Experiment gives ThCu2 (AlB2 type, P6/mmm, Z = 1) a cell volume V of 57.06 Å³.